Computed values

* ordered AuI$_{1.5}$Br$_{0.5}$ (P$\bar{1}$): HSE computed E$_g$ (direct) 1.00 eV
* CsCl-type YCd: r²SCAN average Bader volume per Y atom 18.4 Å^3, average Bader volume per Cd atom 33.8 Å^3
* BaSrTeS (R3m): r2SCAN+rVV10 K$_0$ 41 GPa
* Pb$_3$MgSe$_2$Te$_2$ (R3m): LDA volume per atom 28.2 Å³/atom